First-principles data

Task: estimate the HSE06, on the structure from r2SCAN, of the electrons alone, at long wavelengths result for CuGaTi2O6 (copper gallium titanium oxide) in C2/m, No. 12.
Answer: HSE06 refractive index 2.036 and optical birefringence from the HSE06 hybrid functional 0.498